First-principles data

At the an optimally tuned hybrid (PBE-based) level, TaO(AsO4) [#29] shows a SR exact-exchange weight from optimal tuning of 30.5 % and a spread of the Wannier function used for tuning of 1.69 Å².
At the an optimally tuned hybrid (PBE-based) level, Ag4TeO5 [#15] shows a SR exact-exchange weight from optimal tuning of 41.0 % and a spread of the Wannier function used for tuning of 0.71 Å².